compound; symmetry; functional; result
K2Zn3O4; C2/c; r2SCAN; unit cell volume (Z = 4) 522.0 Å³
Ca3Co2Ga7; Cmmm; r2SCAN; "unit cell volume 458.9 Å³; number of atoms in the cell 24"
ZrRbKCl4Br2; I-4; MACE-MPA-0 (machine-learned potential); unit cell volume (18 atoms) 612.4 Å³
AlSiSe; R-3m; r2SCAN+rVV10; unit cell volume (hexagonal axes, 18 atoms) 421.4 Å³